First-principles data

Bi2In4Ba3 in C2/m by r2SCAN+rVV10 -> volume of the conventional unit cell (Z = 2) 630.7 Å³
SnMn3Li24Cl32 in I4/mmm by r2SCAN+U -> volume of the conventional unit cell (Z = 2) 2221 Å³